DFT results

CaAg (Cmcm) / HSE06 / unit cell volume (Z = 4) 224.0 Å³ / volume per atom 28.00 Å³
intermetallic BaCu2Ga (R-3m) / r2SCAN / unit cell volume (hexagonal axes, 12 atoms) 269.6 Å³